DFT results

| Compound | Symmetry | Functional | Result |
|---|---|---|---|
| AgCuLi₄ | No. 38 | DFT-PBEsol | unit-cell volume 177.4 Å³; number of atoms in the cell 12 |
| Hf₂S₄Te₂Zr | No. 156 | optB88-vdW | unit cell volume 225.5 Å³; number of atoms in the cell 9; volume per atom 25.06 Å³ |
| beta-BaP₂Zn₂ | - | LAK | volume of the unit cell (Z = 2) 221.3 Å³ |
| CrSnTe₈V₃ | No. 160 | r²SCAN+rVV10 | volume of the unit cell (hexagonal axes, Z = 3) 1092 Å³ |